Calculated properties

Po1 Sn1 (F$\bar{4}$3m, #216) was studied in PBEsol+SOC, where its volume of the unit cell (Z = 4) equals 376.5 Å³ and its volume per atom equals 47.07 Å³.
Within PET-OMat-S+D3(BJ) (machine-learned potential), As2 Ga3 P1 (Imm2, #44) is found to have a volume of the unit cell of 263.6 Å³, a number of formula units Z of 2 and a volume per atom of 21.97 Å³.
Ag1 Cl6 Mn1 Sc1 (P$\bar{3}$1c, #163) was studied in r²SCAN+U, where its volume of the unit cell equals 429.5 Å³ and its number of atoms in the cell equals 18.
Within HSE06+D3, magnesium selenide (R$\bar{3}$m, #166) is found to have a volume of the unit cell (hexagonal axes, Z = 6) of 345.7 Å³.
Within r²SCAN+rVV10, Ba2 Sb2 Zn1 (Ibam, #72) is found to have a volume of the unit cell (Z = 4) of 710.0 Å³.
hafnium oxide (C2/m, #12) was studied in GGA-PBEsol, where its volume of the unit cell (24 atoms) equals 342.2 Å³.
Cu3Au-type PdCu$_{3}$ was studied in GGA-PBE, where its volume of the unit cell equals 51.57 Å³ and its number of formula units Z equals 1.
Ag1 Al3 Pt1 Ru1 (Amm2, #38) was studied in HSE, where its volume of the unit cell (12 atoms) equals 177.5 Å³ and its volume per atom equals 14.79 Å³.
Ge2 S5 Sc2 (P$\bar{3}$m1, #164) was studied in LDA, where its volume of the unit cell (Z = 1) equals 174.6 Å³.
Cs2H4AsPO8 (Pm) was studied in MACE-MPA-0+D3(BJ) (machine-learned potential), where its volume of the unit cell (Z = 1) equals 243.5 Å³.
Au12 Cr1 Mg3 (P4/mmm, #123) was studied in r²SCAN, where its volume of the unit cell (Z = 1) equals 276.0 Å³ and its volume per atom equals 17.25 Å³.
PtTe5 (P-1) was studied in HSE, where its volume of the unit cell equals 180.1 Å³ and its number of formula units Z equals 1.
Within PET-MAD-S 1.6 (machine-learned potential), Cu1 N2 Ti3 (P6$_{3}$/mmc, #194) is found to have a volume of the unit cell (12 atoms) of 135.7 Å³.
Within PET-OMat-S (machine-learned potential), Ir1 O4 Ta1 (Pmmm, #47) is found to have a volume of the unit cell of 138.5 Å³ and a number of formula units Z of 2.
Within BEEF-vdW, Co1 Si2 Zr2 (Immm, #71) is found to have a volume of the unit cell of 159.7 Å³ and a number of formula units Z of 2.
rhombohedral antimony was studied in optB86b-vdW, where its volume of the unit cell (hexagonal axes) equals 186.1 Å³, its number of atoms in the cell equals 6 and its volume per atom equals 31.01 Å³.